Simulation summary

We ran r2SCAN+rVV10 shifted to the HSE06 gap on K2 Np1 Sc1 Se4 (P2/m) and found that its refractive index n for 589 nm light polarised almost normal to the a–b plane is 2.35, its principal refractive index at 589 nm (3° from a) is 3.08 and its refractive index along the b axis at 589 nm is 3.19.
We ran r2SCAN on Si3 Sr2 Zn1 (Fmmm) and found that its bulk modulus B is 62 GPa.
When Mn1 Na1 Pa1 Se4 (Imma) is calculated with r2SCAN+rVV10, the electron effective mass is 13.00 m₀.
We ran HSE06 on a bismuth interstitial in Al5 Bi3 O12 (Ia-3d) and found that its trap level Et − Ev (+1/+3) is 2.81 eV, its trap depth Ec − Et (+1/+3) is 1.56 eV, its trap level Et − Ev (-1/+1) is 2.85 eV and its trap depth Ec − Et (-1/+1) is 1.51 eV.
When Cl1 Sc1 (R-3m) is calculated with r2SCAN (remark: the magnetic order is undecided), the magnetic moment is 0.42 μB per atom.
When the Sb₂Te₂Se/PtTeS vdW heterojunction is calculated with r2SCAN+rVV10 with HSE06 band edges (remark: unreliable, as it has next to no gap), the conduction band step from the bottom layer to the top layer is 0.389 eV.
When Cu1 O8 W2 Zn1 (P1) is calculated with r2SCAN and HSE06 (remark: signs depend on the cell's orientation), the piezoelectric modulus d31 is -6.7 pC/N, the piezoelectric modulus d32 is 2.0 pC/N, the piezoelectric modulus d33 is -4.6 pC/N, the piezoelectric modulus d34 is -7.6 pC/N, the piezoelectric modulus d35 is -17.7 pC/N and the piezoelectric modulus d36 is -8.2 pC/N.
We ran r2SCAN on Fe1 Ni5 Pd12 (Cmmm) and found that its volume is 13.7 Å³/atom.
When La2Rh4InGa3 (P-4m2) is calculated with r2SCAN, the C11 is 164 GPa, the C12 is 92.5 GPa, the C13 is 101 GPa, the C33 is 174 GPa, the C44 is 23.6 GPa and the C66 is 35.6 GPa.
When nitrogen on the fluorine site in C1 F1 N2 Y1 (P2₁/m) is calculated with r2SCAN with HSE06 band edges, the number of unpaired spins in charge state +2 is 0.00, the number of unpaired spins in charge state +1 is 1, the number of unpaired spins in charge state 0 is 0.00, the number of unpaired spins in charge state -1 is 1 and the number of unpaired spins in charge state -2 is 0.00.
We ran r2SCAN on Al1 B2 Ir5 Zr2 (P4/mbm) and found that its unscreened intraband plasma energy is 4.37 eV, its minimum principal-axis bare plasma energy ħω_p,min is 1.61 eV, its lowest plasmon energy is 22.34 eV, its percentage of solar radiation absorbed by an opaque slab is 47 %, its visible light transmission (VLT) through a 10 nm film is 23 % and its hyperbolic spectral bandwidth Δ(ħω) is 0.64 eV.
When Ca1 Ni2 O4 (I4₁/amd) is calculated with r2SCAN+U, the magnetic moment is 0.29 μB per atom.
We ran HSE06 on a tantalum-site vacancy in O6 Sr2 Ta1 Y1 (P2₁/c) and found that its trap level Et − Ev (-3/-1) is 2.37 eV, its trap depth Ec − Et (-3/-1) is 3.10 eV, its trap level Et − Ev (-5/-3) is 2.47 eV and its trap depth Ec − Et (-5/-3) is 3.00 eV.
We ran r2SCAN on Gd on GaN(000-1) and found that its energy per unit interface area is -3.66 J/m2.
We ran r2SCAN on Ag7 Al12 Sr2 (P-6) and found that its worst-axis resistivity scaling figure of merit ρ0 × λ is 30.3 ×10⁻¹⁶ Ω m².
When substitutional tellurium on the arsenic site complexed with substitutional boron on the gallium site in As1 Ga1 is calculated with HSE06, the complex binding energy for B_Ga⁰ + Te_As⁺¹ -> (B_Ga-Te_As)⁺¹ (positive means attraction) is 0.01 eV.
Experiment gives Co2SiO4 (Pnma) a shear modulus of 62 GPa (olivine, single crystal, 298 K, isotropic average) and a Poisson's ratio of 0.317 (300 K, isotropic aggregate average, from elastic constants). We ran PBEsol on alpha-Co₂SiO₄ and found that its isotropic modulus of rigidity is 54.2 GPa, its aggregate Young's modulus is 145 GPa, its Poisson's ratio of a randomly oriented polycrystal is 0.337, its C11 is 178 GPa, its C12 is 97.9 GPa and its C13 is 132 GPa.
When CoGa2Se4 (P-3m1) is calculated with r2SCAN + spin-orbit coupling, the m_orb(Co) for M ∥ c is 0.041 Bohr magnetons and the orbital moment of Co for a-axis magnetisation is 0.046 Bohr magnetons.
We ran PET-OMat-S (machine-learned potential) on Co1 Si1 V1 (F-43m) and found that its isotropic shear modulus μ (Hill approximation) is 95.86 GPa, its modulus of elasticity (Hill average) is 246.2 GPa, its C11 is 315.4 GPa, its C12 is 127.7 GPa, its C44 is 97.22 GPa and its Poisson's ratio (Voigt–Reuss–Hill average) is 0.284.
We ran SevenNet-l3i5 (machine-learned potential) on Ca1 H1 Hg1 P1 (P6₃mc) and found that its frequency of the lowest Γ-point optical mode (negative values denote imaginary frequencies) is 46.20 cm-1.
We ran r2SCAN+U on Fe2 O14 P4 Pb1 (P-1) and found that its mean Bader basin volume V_Bader of Pb is 22.8 Å^3, its mean Bader basin volume V_Bader of Fe is 7.4 Å^3, its mean Bader basin volume V_Bader of P is 2.8 Å^3 and its mean Bader basin volume V_Bader of O is 15.1 Å^3.
When La3Cu2Ga (Cmmm) is calculated with r2SCAN, the optical reflectivity R at 450 nm is 52 %, the optical reflectivity R at 550 nm is 58 %, the optical reflectivity R at 633 nm is 58 % and the optical reflectivity R at 650 nm is 58 %.
When NaSr3Be3(BO3)3F4 (R3m) is calculated with r2SCAN, the energy above the convex hull is 44 meV atom⁻¹, the cohesion energy is 6.01 eV atom⁻¹ and the crystallographic density Dx is 3.52 g/cm³.
We ran r2SCAN+U on O8 Sn1 Ta1 V2 (Cmmm) and found that its magnitude of the V spin magnetic moment with spin-orbit coupling is 1.25 Bohr magnetons and its total spin magnetic moment with spin-orbit coupling is 3.00 μB per formula unit.